## BaSi2O5 (Pnma), at 600 K
DFT (r2SCAN) results
lattice thermal conductivity along the a axis: 0.95 W m⁻¹ K⁻¹
lattice thermal conductivity along the b axis: 1.9 W m⁻¹ K⁻¹
lattice thermal conductivity along [001]: 1.9 W m⁻¹ K⁻¹

## Zn$_2$Ga$_2$O$_5$ (R3m), T = 300 K
DFT (r2SCAN) results
lattice thermal conductivity along the a axis: 11 W m⁻¹ K⁻¹
lattice thermal conductivity along the b axis: 11 W m⁻¹ K⁻¹
lattice thermal conductivity along [001]: 9.2 W m⁻¹ K⁻¹

## NiIrSbO$_6$ (P4$_2$nm), T = 600 K
r²SCAN+U results
phononic part of the thermal conductivity: 13 W m⁻¹ K⁻¹
lattice thermal conductivity without isotope scattering: 13 W m⁻¹ K⁻¹
κ$_{lat}$ (grain size 100 nm): 8.0 W m⁻¹ K⁻¹
lattice thermal diffusivity α$_L$: 3.8 mm²/s
heat capacity at constant volume (C$_v$): 3.48 MJ/(m³ K)
heat-capacity-weighted anharmonic linewidth-to-frequency ratio in percent: 1.8

## ZnAl$_2$Te$_2$Se$_2$ (P1), T = 600 K
r²SCAN+rVV10 results
phononic part of the thermal conductivity: 3.5 W m⁻¹ K⁻¹
lattice thermal conductivity without isotope scattering: 3.6 W m⁻¹ K⁻¹
κ$_{lat}$ (grain size 100 nm): 2.2 W m⁻¹ K⁻¹
lattice thermal diffusivity α$_L$: 2.3 mm²/s
heat capacity at constant volume (C$_v$): 1.50 MJ/(m³ K)
heat-capacity-weighted anharmonic linewidth-to-frequency ratio in percent: 2.0

## Ca$_{10}$(O$_2$)(PO$_4$)$_6$ (P$\bar{3}$), T = 300 K
DFT (r2SCAN) results
phononic part of the thermal conductivity: 1.7 W m⁻¹ K⁻¹
lattice thermal conductivity without isotope scattering: 1.7 W m⁻¹ K⁻¹
κ$_{lat}$ (grain size 100 nm): 1.5 W m⁻¹ K⁻¹
lattice thermal diffusivity α$_L$: 0.71 mm²/s
heat capacity at constant volume (C$_v$): 2.34 MJ/(m³ K)
heat-capacity-weighted anharmonic linewidth-to-frequency ratio in percent: 3.8

## Cu$_2$ZnSnSe$_4$ (I$\bar{4}$2m), T = 300 K
DFT (r2SCAN) results
phononic part of the thermal conductivity: 7.3 W m⁻¹ K⁻¹
lattice thermal conductivity without isotope scattering: 7.3 W m⁻¹ K⁻¹
κ$_{lat}$ (grain size 100 nm): 3.1 W m⁻¹ K⁻¹
lattice thermal diffusivity α$_L$: 4.3 mm²/s
heat capacity at constant volume (C$_v$): 1.71 MJ/(m³ K)
heat-capacity-weighted anharmonic linewidth-to-frequency ratio in percent: 2.8
experimental value: thermal conductivity = 3.2 W/(m K) (stannite, 298 K)

## Ag2AlF5 (Immm), at 300 K
DFT (r2SCAN) results
phononic part of the thermal conductivity: 2.3 W m⁻¹ K⁻¹
lattice thermal conductivity without isotope scattering: 2.3 W m⁻¹ K⁻¹
κ$_{lat}$ (grain size 100 nm): 2.1 W m⁻¹ K⁻¹
lattice thermal diffusivity α$_L$: 0.85 mm²/s
heat capacity at constant volume (C$_v$): 2.70 MJ/(m³ K)
heat-capacity-weighted anharmonic linewidth-to-frequency ratio in percent: 7.6

## PbCl2-type BaBrCl (Pnma), T = 300 K
r²SCAN+rVV10 results
phononic part of the thermal conductivity: 0.73 W m⁻¹ K⁻¹
lattice thermal conductivity without isotope scattering: 0.73 W m⁻¹ K⁻¹
κ$_{lat}$ (grain size 100 nm): 0.65 W m⁻¹ K⁻¹
lattice thermal diffusivity α$_L$: 0.58 mm²/s
heat capacity at constant volume (C$_v$): 1.25 MJ/(m³ K)
heat-capacity-weighted anharmonic linewidth-to-frequency ratio in percent: 6.4

## dolomite-type CaCo(CO$_3$)$_2$, T = 600 K
r²SCAN+U results
lattice thermal conductivity along the a axis: 3.1 W m⁻¹ K⁻¹
lattice thermal conductivity along the b axis: 3.1 W m⁻¹ K⁻¹
lattice thermal conductivity along [001]: 2.5 W m⁻¹ K⁻¹

## MnSnSb$_2$O$_8$ (Cmmm), T = 300 K
r²SCAN+U results
phononic part of the thermal conductivity: 26 W m⁻¹ K⁻¹
lattice thermal conductivity without isotope scattering: 26 W m⁻¹ K⁻¹
κ$_{lat}$ (grain size 100 nm): 14 W m⁻¹ K⁻¹
lattice thermal diffusivity α$_L$: 9.8 mm²/s
heat capacity at constant volume (C$_v$): 2.61 MJ/(m³ K)
heat-capacity-weighted anharmonic linewidth-to-frequency ratio in percent: 0.93

## SrLa$_2$O$_4$ (Pnma), T = 300 K
DFT (r2SCAN) results
phononic part of the thermal conductivity: 1.7 W m⁻¹ K⁻¹
lattice thermal conductivity without isotope scattering: 1.7 W m⁻¹ K⁻¹
κ$_{lat}$ (grain size 100 nm): 1.5 W m⁻¹ K⁻¹
lattice thermal diffusivity α$_L$: 0.76 mm²/s
heat capacity at constant volume (C$_v$): 2.19 MJ/(m³ K)
heat-capacity-weighted anharmonic linewidth-to-frequency ratio in percent: 5.6

## Sc2TeS2 (Immm), at 600 K
r²SCAN+rVV10 results
phononic part of the thermal conductivity: 2.9 W m⁻¹ K⁻¹
lattice thermal conductivity without isotope scattering: 2.9 W m⁻¹ K⁻¹
κ$_{lat}$ (grain size 100 nm): 2.2 W m⁻¹ K⁻¹
lattice thermal diffusivity α$_L$: 1.8 mm²/s
heat capacity at constant volume (C$_v$): 1.63 MJ/(m³ K)
heat-capacity-weighted anharmonic linewidth-to-frequency ratio in percent: 7.6

## Mg3ZnO4 (R-3m), at 300 K
DFT (r2SCAN) results
lattice thermal conductivity along the a axis: 15 W m⁻¹ K⁻¹
lattice thermal conductivity along the b axis: 15 W m⁻¹ K⁻¹
lattice thermal conductivity along [001]: 9.3 W m⁻¹ K⁻¹

## MgZnSi$_2$As$_4$ (I$\bar{4}$), T = 600 K
DFT (r2SCAN) results
lattice thermal conductivity along the a axis: 7.3 W m⁻¹ K⁻¹
lattice thermal conductivity along the b axis: 7.3 W m⁻¹ K⁻¹
lattice thermal conductivity along [001]: 7.3 W m⁻¹ K⁻¹

## moskvinite-(Y) (KNa$_2$YSi$_6$O$_{15}$), T = 600 K
DFT (r2SCAN) results
phononic part of the thermal conductivity: 1.2 W m⁻¹ K⁻¹
lattice thermal conductivity without isotope scattering: 1.2 W m⁻¹ K⁻¹
κ$_{lat}$ (grain size 100 nm): 1.1 W m⁻¹ K⁻¹
lattice thermal diffusivity α$_L$: 0.44 mm²/s
heat capacity at constant volume (C$_v$): 2.64 MJ/(m³ K)

## Ba$_2$Y$_3$Si$_2$O$_8$F$_5$ (Pba2), T = 600 K
DFT (r2SCAN) results
phononic part of the thermal conductivity: 1.1 W m⁻¹ K⁻¹
lattice thermal conductivity without isotope scattering: 1.1 W m⁻¹ K⁻¹
κ$_{lat}$ (grain size 100 nm): 1.1 W m⁻¹ K⁻¹
lattice thermal diffusivity α$_L$: 0.42 mm²/s
heat capacity at constant volume (C$_v$): 2.67 MJ/(m³ K)
heat-capacity-weighted anharmonic linewidth-to-frequency ratio in percent: 6.5

## YBiMg$_2$O$_6$ (R3), T = 300 K
DFT (r2SCAN) results
lattice thermal conductivity along the a axis: 7.8 W m⁻¹ K⁻¹
lattice thermal conductivity along the b axis: 7.8 W m⁻¹ K⁻¹
lattice thermal conductivity along [001]: 7.5 W m⁻¹ K⁻¹

## MnGaTaO$_6$ (P4$_2$nm), T = 600 K
r²SCAN+U results
phononic part of the thermal conductivity: 4.9 W m⁻¹ K⁻¹
lattice thermal conductivity without isotope scattering: 4.9 W m⁻¹ K⁻¹
κ$_{lat}$ (grain size 100 nm): 3.7 W m⁻¹ K⁻¹
lattice thermal diffusivity α$_L$: 1.3 mm²/s
heat capacity at constant volume (C$_v$): 3.67 MJ/(m³ K)
heat-capacity-weighted anharmonic linewidth-to-frequency ratio in percent: 4.0

## Sc$_2$S$_3$ (P$\bar{3}$m1), T = 300 K
r²SCAN+rVV10 results
lattice thermal conductivity along the a axis: 9.7 W m⁻¹ K⁻¹
lattice thermal conductivity along the b axis: 9.7 W m⁻¹ K⁻¹
lattice thermal conductivity along [001]: 1.8 W m⁻¹ K⁻¹

## Rb3Sr2UO6 (C2/m), at 600 K
r²SCAN+U results
phononic part of the thermal conductivity: 1.6 W m⁻¹ K⁻¹
lattice thermal conductivity without isotope scattering: 1.6 W m⁻¹ K⁻¹
κ$_{lat}$ (grain size 100 nm): 1.4 W m⁻¹ K⁻¹
lattice thermal diffusivity α$_L$: 0.76 mm²/s
heat capacity at constant volume (C$_v$): 2.14 MJ/(m³ K)
heat-capacity-weighted anharmonic linewidth-to-frequency ratio in percent: 5.4

## BaGa2O4 (Cc), at 300 K
DFT (r2SCAN) results
phononic part of the thermal conductivity: 2.7 W m⁻¹ K⁻¹
lattice thermal conductivity without isotope scattering: 2.7 W m⁻¹ K⁻¹
κ$_{lat}$ (grain size 100 nm): 1.9 W m⁻¹ K⁻¹
lattice thermal diffusivity α$_L$: 1.4 mm²/s
heat capacity at constant volume (C$_v$): 1.99 MJ/(m³ K)
heat-capacity-weighted anharmonic linewidth-to-frequency ratio in percent: 2.0

## ordered BaSe$_{0.5}$S$_{0.5}$ (Pmmn), T = 300 K
r²SCAN+rVV10 results
lattice thermal conductivity along the a axis: 5.3 W m⁻¹ K⁻¹
lattice thermal conductivity along the b axis: 5.7 W m⁻¹ K⁻¹
lattice thermal conductivity along [001]: 5.0 W m⁻¹ K⁻¹

## FeOCl (Pmmn), T = 600 K
r²SCAN+U+rVV10 results
phononic part of the thermal conductivity: 4.4 W m⁻¹ K⁻¹
lattice thermal conductivity without isotope scattering: 4.4 W m⁻¹ K⁻¹
κ$_{lat}$ (grain size 100 nm): 3.1 W m⁻¹ K⁻¹
lattice thermal diffusivity α$_L$: 1.8 mm²/s
heat capacity at constant volume (C$_v$): 2.40 MJ/(m³ K)
heat-capacity-weighted anharmonic linewidth-to-frequency ratio in percent: 5.5

## NdSe$_2$ (P2$_1$/c), T = 300 K
r²SCAN+rVV10 results
lattice thermal conductivity along the a axis: 2.4 W m⁻¹ K⁻¹
lattice thermal conductivity along the b axis: 2.6 W m⁻¹ K⁻¹
lattice thermal conductivity along [001]: 2.3 W m⁻¹ K⁻¹